Calculated properties

InGaAl2B2P6 (space group P1) by SCAN (remark: doubtful: it includes the strain energy of another functional's geometry) → energy relative to the composition-weighted average of InAlBP$_3$ and GaAlBP$_3$ in their Cm forms 6.524 meV/atom